DFT results

Task: estimate the HISS result for a (10-10)-oriented surface of Ni2AgIn2 (P-3m1, No. 164) (slab thickness = 11.2 Å).
Answer: electronic density of states near the Fermi level (within about 0.2 eV) 0.352 states/eV per atom

Task: estimate the r2SCAN+rVV10 result for C6H8NNaO5 (Ima2).
Answer: magnitude of the N quadrupole coupling constant 1.24 MHz and highest zero-field quadrupole resonance frequency of the N nuclei 1.10 MHz

Task: estimate the r2SCAN+rVV10 result for the 121Sb nuclear gamma resonance (NGR) spectrum of La4Bi2SbN2 (C2/m, No. 12).
Answer: Sb Mössbauer isomer shift with respect to InSb -0.67 mm/s, Mössbauer quadrupole coupling of antimony -23.40 mm/s, EFG tensor eigenvalue Vzz for Sb 53.4 ×10²¹ V/m² and Sb-site field-gradient asymmetry parameter 0.07

Task: estimate the r2SCAN+rVV10 result for AgHg3Cl8 (P-1, No. 2).
Answer: hole density-of-states effective mass 7.5 m_e, effective density of states at the valence band edge at room temperature 5.2e+20 per cm³ and spacing between the uppermost valence band and the next one of like spin 0.21 eV

Q: What does r2SCAN give for Hf2Ta2Ru (I4/mmm, No. 139)?
A: The absorptive part of the interband relative permittivity at 0.5 eV is 67, the absorptive part of the interband relative permittivity at 0.75 eV is 48, the absorptive part of the interband relative permittivity at 1 eV is 34, the absorptive part of the interband relative permittivity at 1.25 eV is 23, the absorptive part of the interband relative permittivity at 1.5 eV is 19 and the absorptive part of the interband relative permittivity at 2 eV is 20.

Q: What does r2SCAN give for AcO(OH) (P21)?
A: The calculated Eg^dir is 4.26 eV and the calculated band-gap energy (incl. SOC) is 3.98 eV.

Q: What does r2SCAN give for Ni4AlAs3 (P-6m2)?
A: The arsenic 4p band centre (filled states only, Fermi level at zero) is -4.33 eV.

Q: What does r2SCAN+U+rVV10 give for KTlMnBr4 (P21/m)?
A: The abs(m_spin) on Mn (SOC) is 4.39 Bohr magnetons.